Calculated properties

Compound  Symmetry  Method  Magnetic moment per formula unit [μB]
AgIn3P2Te2  P-4m2  r2SCAN  0.00